Calculated properties

At the BEEF-vdW level, C10H9NO2 (#4) shows a unit cell volume of 462.4 Å³ and a number of formula units Z of 2.
At the rVV10 level, ZrMoSe4 (zirconium molybdenum selenide) (#12) shows a unit cell volume (12 atoms) of 280.4 Å³ and a volume per atom of 23.37 Å³.
At the DFT (LDA) level, W2HfS6 (tungsten hafnium sulfide) (#156) shows a conventional cell volume of 158.9 Å³ and a number of atoms in the cell of 9.
At the rVV10 level, K2YO6I (#225) shows a volume of the unit cell (Z = 4) of 575.8 Å³.
According to DFT-PBE, MnCoTe2S2 (#6) has a cell volume (Z = 1) of 112.1 Å³ and a volume per atom of 18.68 Å³.
According to SCAN, Y6InBiO2 (Fm-3m) has a cell volume (40 atoms) of 871.2 Å³.
At the DFT-r2SCAN level, perovskite strontium hafnium sulfide (#62) shows a volume of the unit cell of 465.6 Å³, a number of formula units Z of 4 and a volume per atom of 23.28 Å³.
At the DFT-PBE level, rock-salt lead telluride (#225) shows a unit cell volume of 284.9 Å³ and a number of formula units Z of 4.
According to SevenNet-0 (machine-learned potential), Sr4Ca2SSe3Te2 (#12) has a cell volume V of 759.4 Å³, a number of formula units Z of 2 and a volume per atom of 31.64 Å³.
At the r2SCAN+rVV10 level, the Ir-Sn compound Ir3Sn7 (#229) shows a conventional cell volume of 828.4 Å³, a number of atoms in the cell of 40 and a volume per atom of 20.71 Å³.
According to DFT-PBEsol, Sr2CdMoS6 (strontium cadmium molybdenum sulfide) (#87) has a volume of the unit cell (20 atoms) of 439.2 Å³ and a volume per atom of 21.96 Å³.
At the DFT-r2SCAN level, the Li-Ho-Rh compound LiHoRh2 (#225) shows a unit cell volume (16 atoms) of 253.9 Å³.
According to DFT-r2SCAN, Sc3RhCu (Cmcm) has a conventional cell volume of 374.0 Å³ and a number of atoms in the cell of 20.
According to SG4, Zr4C2NO (R-3m) has a conventional cell volume (hexagonal axes) of 294.9 Å³ and a number of formula units Z of 3.
At the DFT-HSE06 level, CsCl-type MgSc shows a cell volume of 46.57 Å³, a number of atoms in the cell of 2 and a volume per atom of 23.29 Å³.
At the DFT-r2SCAN level, HoFeAl (Amm2) shows a unit-cell volume (24 atoms) of 434.4 Å³ and a volume per atom of 18.10 Å³.